GaSb-I, -2% isotropic strain within the (001) plane by PBE+SOC → volume 29.4 A^3/atom